Simulation summary

AgAlTeS (Cc), electrons by r2SCAN + SOC -> highest power factor over relaxation time (300 K) 1.7 ×10¹⁰ W/(m K² s), highest power factor over relaxation time (600 K) 7.0 ×10¹⁰ W/(m K² s), highest power factor over relaxation time (900 K) 20 ×10¹⁰ W/(m K² s)
orthorhombic NiFe₃O₆ (Cmmm), uniaxial [001] strain of -1.5% by MS0 -> net magnetic moment 0.53 μB per atom
tetragonal PrAuSb₂ (P4/nmm) by r2SCAN+rVV10 -> shear modulus 33.6 GPa, Young's modulus 88.0 GPa, Poisson ratio 0.31, density 9.49 g/cm³, hydrostatic bulk modulus 76.8 GPa, universal anisotropy index 0.29
Fd-3m LaNi2(110) on Fd-3m La2Hf2O7(110) by r2SCAN+rVV10 -> shortest distance across 1.89 Å, interface dipole 0.51 eV
monoclinic MnRhZn (Cm) by DFT-r2SCAN -> elastic constant (C11) 236 GPa, elastic constant (C12) 138 GPa, elastic constant (C13) 84.1 GPa, elastic constant (C22) 192 GPa, elastic constant (C23) 128 GPa, elastic constant (C33) 215 GPa
cubic Ir(110)/rhombohedral CdCl₂(0001) interface by r2SCAN+rVV10 (remark: this method failed a lab check: work of separation) -> work of separation 0.511 J/m²
2D heterostructure WSSe/MoSe₂ by HSE06 with r2SCAN's spin-orbit shift -> computed lower sheet's gap 1.79 eV, computed upper sheet's gap 1.90 eV
wurtz-stannite Cu₂HgSiSe₄, Nd_Hg by DFT-HSE06 (remark: 4f levels left out) -> transition level above valence band (+1/0) 1.05 eV, transition level below conduction band (+1/0) 0.00 eV